Computed values

LiCoMnO4 (space group Imma) was studied in r²SCAN+U, where its energy above the convex hull equals 0.0 meV atom⁻¹ and its calculated density equals 4.73 g/cm^3.
orthorhombic Cu2AgAu4 (space group Pbam) was studied in r2SCAN, where its colour parameter L* equals 83, its redness (a*) equals 2, its b* equals 11 and its chroma (C*ab) equals 11.
monoclinic Tl3Pu2Br8 (space group C2/m) was studied in r²SCAN+rVV10, where its net magnetization equals 0.85 μB/atom.
Within r2SCAN, hexagonal Y3Mg3CuZnAl (space group P-6) is found to have a visible light transmittance of a 10 nm film of 29 %, a spectral width of the hyperbolic regime of 0.00 eV and an average interband contribution to Im(ε) in the 800–2500 nm range of 37.